First-principles data

Crystal	Symmetry	Method	Result
ZnGaAlSe₄	I4̄	DFT (r2SCAN)	first moment of the normalized zinc partial phonon density of states 143 1/cm; first moment of the normalized gallium partial phonon density of states 178 1/cm; first moment of the normalized aluminum partial phonon density of states 313 1/cm; first moment of the normalized selenium partial phonon density of states 153 1/cm
Sr₂Ag(BO₃)₂	C2/m	DFT (r2SCAN)	phonon band center 443 1/cm; TD derived from the average phonon frequency 851 K; maximum phonon gap 207 1/cm; zero-point vibrational energy (ZPVE) 82.5 meV/atom; heat capacity per unit mass at constant volume and 298 K 0.479 J/g·K
SiS2-type BeBr₂	-	r2SCAN+rVV10	first moment of the normalized beryllium partial phonon density of states 461 1/cm; first moment of the normalized bromine partial phonon density of states 113 1/cm
BaMg₂Hf₂O₇	I4/mmm	DFT (r2SCAN)	first moment of the normalized barium partial phonon density of states 98 1/cm; first moment of the normalized magnesium partial phonon density of states 315 1/cm; first moment of the normalized hafnium partial phonon density of states 167 1/cm; first moment of the normalized oxygen partial phonon density of states 410 1/cm
SC16 GaAs	-	DFT (r2SCAN)	first moment of the normalized gallium partial phonon density of states 164 1/cm; first moment of the normalized arsenic partial phonon density of states 177 1/cm
CrB-type ScGa	-	DFT (r2SCAN)	first moment of the normalized scandium partial phonon density of states 179 1/cm; first moment of the normalized gallium partial phonon density of states 154 1/cm
Ba₂ZnSe₂F₂	P4̄m2	DFT (r2SCAN)	first moment of the normalized barium partial phonon density of states 101 1/cm; first moment of the normalized zinc partial phonon density of states 131 1/cm; first moment of the normalized selenium partial phonon density of states 124 1/cm; first moment of the normalized fluorine partial phonon density of states 233 1/cm
La₂Cr₃O₁₂	Fddd	DFT (r2SCAN)	first moment of the normalized lanthanum partial phonon density of states 128 1/cm; first moment of the normalized chromium partial phonon density of states 450 1/cm; first moment of the normalized oxygen partial phonon density of states 422 1/cm
MgZrPd₂Bi₂	I4̄2d	DFT (r2SCAN)	phonon band center 133 1/cm; TD derived from the average phonon frequency 255 K; maximum phonon gap 17 1/cm; zero-point vibrational energy (ZPVE) 24.8 meV/atom; heat capacity per unit mass at constant volume and 298 K 0.193 J/g·K
Sm4N2S3	C2/m	DFT (r2SCAN)	first moment of the normalized samarium partial phonon density of states 128 1/cm; first moment of the normalized nitrogen partial phonon density of states 463 1/cm; first moment of the normalized sulfur partial phonon density of states 220 1/cm
Cu₆GeMoS₈	P6₃mc	DFT (r2SCAN)	first moment of the normalized copper partial phonon density of states 133 1/cm; first moment of the normalized germanium partial phonon density of states 202 1/cm; first moment of the normalized molybdenum partial phonon density of states 241 1/cm; first moment of the normalized sulfur partial phonon density of states 278 1/cm
La₄MnOS₆	P6₃mc	DFT (r2SCAN)	first moment of the normalized lanthanum partial phonon density of states 110 1/cm; first moment of the normalized manganese partial phonon density of states 130 1/cm; first moment of the normalized oxygen partial phonon density of states 350 1/cm; first moment of the normalized sulfur partial phonon density of states 208 1/cm
DyNi(SO₄)(OH)₃	Pnma	r2SCAN+U	first moment of the normalized dysprosium partial phonon density of states 122 1/cm; first moment of the normalized nickel partial phonon density of states 231 1/cm; first moment of the normalized hydrogen partial phonon density of states 1708 1/cm; first moment of the normalized sulfur partial phonon density of states 687 1/cm; first moment of the normalized oxygen partial phonon density of states 487 1/cm
Ga₂GeO₄	Ama2	DFT (r2SCAN)	first moment of the normalized gallium partial phonon density of states 248 1/cm; first moment of the normalized germanium partial phonon density of states 183 1/cm; first moment of the normalized oxygen partial phonon density of states 453 1/cm
Ba₃CaIr₂O₉	P3̄m1	DFT (r2SCAN)	phonon band center 295 1/cm; TD derived from the average phonon frequency 566 K; maximum phonon gap 136 1/cm; zero-point vibrational energy (ZPVE) 54.9 meV/atom; heat capacity per unit mass at constant volume and 298 K 0.313 J/g·K
Sr3Al3N5	P-1	DFT (r2SCAN)	first moment of the normalized strontium partial phonon density of states 139 1/cm; first moment of the normalized aluminum partial phonon density of states 425 1/cm; first moment of the normalized nitrogen partial phonon density of states 489 1/cm
Ga₄BiAs₃	P4̄3m	r2SCAN+rVV10	first moment of the normalized gallium partial phonon density of states 169 1/cm; first moment of the normalized bismuth partial phonon density of states 100 1/cm; first moment of the normalized arsenic partial phonon density of states 176 1/cm
SnGe3	P-4m2	DFT (r2SCAN)	first moment of the normalized tin partial phonon density of states 136 1/cm; first moment of the normalized germanium partial phonon density of states 179 1/cm
fluorite-type NbH2	Fm-3m	DFT (r2SCAN)	first moment of the normalized niobium partial phonon density of states 165 1/cm; first moment of the normalized hydrogen partial phonon density of states 1232 1/cm
NdRh₄B₄	P4₂/nmc	DFT (r2SCAN)	first moment of the normalized neodymium partial phonon density of states 124 1/cm; first moment of the normalized rhodium partial phonon density of states 164 1/cm; first moment of the normalized boron partial phonon density of states 443 1/cm
Ag₂TeCl₆	R3̄	r2SCAN+rVV10	first moment of the normalized silver partial phonon density of states 60 1/cm; first moment of the normalized tellurium partial phonon density of states 133 1/cm; first moment of the normalized chlorine partial phonon density of states 149 1/cm
Ba3Ag2Zn2P4	P-3m1	r2SCAN+rVV10	first moment of the normalized barium partial phonon density of states 91 1/cm; first moment of the normalized silver partial phonon density of states 106 1/cm; first moment of the normalized zinc partial phonon density of states 112 1/cm; first moment of the normalized phosphorus partial phonon density of states 224 1/cm
chalcopyrite LiInTe₂	-	r2SCAN+rVV10	first moment of the normalized lithium partial phonon density of states 309 1/cm; first moment of the normalized indium partial phonon density of states 117 1/cm; first moment of the normalized tellurium partial phonon density of states 95 1/cm
BaCuSb	P6₃/mmc	r2SCAN+rVV10	phonon band center 105 1/cm; TD derived from the average phonon frequency 202 K; maximum phonon gap 0 1/cm; zero-point vibrational energy (ZPVE) 19.6 meV/atom; heat capacity per unit mass at constant volume and 298 K 0.226 J/g·K